## TiWGe (space group P-62m)
r2SCAN results
unit cell volume (9 atoms): 141.4 Å³

## Ca$_{2}$TiO$_{4}$ (space group I4/mmm)
r2SCAN results
unit cell volume: 173.2 Å³
number of atoms in the cell: 14

## TaSi$_{6}$CGe$_{6}$ (space group R3m)
MACE-MPA-0 (machine-learned potential) results
unit cell volume (hexagonal axes, 42 atoms): 841.1 Å³

## InGaMgSe$_{4}$ (space group R3m)
r2SCAN results
unit cell volume (hexagonal axes, Z = 3): 544.0 Å³

## InGaSSe (space group P-6m2)
PBE+D3 results
unit cell volume: 206.5 Å³
number of atoms in the cell: 8

## Sn$_{4}$SSe$_{2}$Te (space group C2/m)
PET-OMAD-S (machine-learned potential) results
unit cell volume: 427.4 Å³
number of atoms in the cell: 16

## RbScO$_{2}$ (space group P6$_{3}$/mmc)
CAM-B3LYP results
unit cell volume: 117.5 Å³
number of atoms in the cell: 8

## Ga$_{2}$AlBP$_{4}$ (space group P-42m)
GFN1-xTB (tight binding) results
unit cell volume: 155.8 Å³
number of atoms in the cell: 8

## BaCa$_{2}$Pb (space group Cmcm)
r2SCAN results
unit cell volume (Z = 4): 650.5 Å³

## BaAuIn$_{3}$ (space group I4mm)
r2SCAN results
unit cell volume: 278.5 Å³
number of atoms in the cell: 10

## CeThO$_{4}$ (space group P6$_{3}$mc)
r2SCAN+rVV10 results
unit cell volume: 167.9 Å³
number of formula units Z: 2

## TaWRu$_{4}$Rh$_{2}$ (space group C2/m)
PET-MAD-S 1.6 (machine-learned potential) results
unit cell volume (16 atoms): 228.4 Å³
volume per atom: 14.28 Å³